Simulation summary

Compound	Symmetry	Method	Remark	Heat of formation [eV per atom]
Y3Zn4Al7	C2/m	DFT (r2SCAN)	-	-0.45
rhombohedral copper aluminum ditelluride	R3m, rhombohedral	DFT (LDA)	doubtful: it includes the strain energy of another functional's geometry	-0.23
orthorhombic MnNi<sub>2</sub>	Cmcm, orthorhombic	DFT (r2SCAN)	-	-0.16
tetragonal Hf<sub>2</sub>IrAg	P4/mmm, tetragonal	rMS-RPBEl	-	-0.46